DFT results

At the SCAN level, α-titanium shows a unit cell volume (2 atoms) of 34.36 Å³. According to r²SCAN, rhombohedral In2Cr3O12 in R-3 has a unit cell volume (hexagonal axes) of 1701 Å³, a number of formula units Z of 6 and a volume per atom of 16.68 Å³. At the r²SCAN level, cubic YCu4Ag in F-43m shows a volume of the conventional unit cell (Z = 4) of 356.1 Å³ and a volume per atom of 14.84 Å³. According to vdW-DF3-opt2, β-uranium(VI) oxide has a unit cell volume (40 atoms) of 608.8 Å³. At the GGA-PBE level, rhombohedral Ba2SbI in R-3m shows a volume of the conventional unit cell (hexagonal axes) of 561.5 Å³, a number of formula units Z of 3 and a volume per atom of 46.79 Å³. According to r²SCAN, orthorhombic ScAlGe in Cmcm has a cell volume V (Z = 4) of 214.4 Å³ and a volume per atom of 17.87 Å³. At the MACE-MPA-0 (machine-learned potential) level, HfSnO4 in P21212 shows a unit cell volume of 148.4 Å³ and a number of atoms in the cell of 12. At the r²SCAN level, tetragonal Tc2ZnSi2 in I4/mmm shows a cell volume V of 132.7 Å³, a number of atoms in the cell of 10 and a volume per atom of 13.27 Å³.